{"formula": "monoclinic CrNaK2Br6", "sg": "P21/c", "xc": "r2SCAN+U+rVV10", "average volume of potassium atoms by Bader partitioning [Å^3]": 21.5, "average volume of sodium atoms by Bader partitioning [Å^3]": 9.3, "average volume of chromium atoms by Bader partitioning [Å^3]": 10.2, "average volume of bromine atoms by Bader partitioning [Å^3]": 37.8}
{"formula": "grumiplucite (HgBi2S4)", "case": "negative charge carriers (e⁻)", "xc": "HSE06 with spin–orbit coupling", "thermopower S with 1e+18 carriers/cm³ at 300 K [μV K⁻¹]": -364, "thermopower S with 1e+19 carriers/cm³ at 300 K [μV K⁻¹]": -180, "thermopower S with 1e+20 carriers/cm³ at 300 K [μV K⁻¹]": -69}
{"formula": "WNi2Ir", "sg": "I-4m2", "xc": "r²SCAN", "stiffness coefficient c11 [GPa]": 391, "stiffness coefficient c12 [GPa]": 258, "stiffness coefficient c13 [GPa]": 251, "stiffness coefficient c33 [GPa]": 463, "stiffness coefficient c44 [GPa]": 150, "stiffness coefficient c66 [GPa]": 199}
{"formula": "triclinic Tl2GeSe3", "sg": "P-1", "case": "antisite Ge on the Se sublattice (Ge_{Se}), Wyckoff site 2i, x = 0.48, y = 0.6, z = 0.74", "xc": "r2SCAN+rVV10 with HSE06 band edges", "remark": "further charges may be stable", "E(2+/+) - E_VBM [eV]": 0.52, "E_CBM - E(2+/+) [eV]": 1.08, "E(+/0) - E_VBM [eV]": 0.71, "E_CBM - E(+/0) [eV]": 0.89, "E(0/2-) - E_VBM [eV]": 1.05, "E_CBM - E(0/2-) [eV]": 0.55}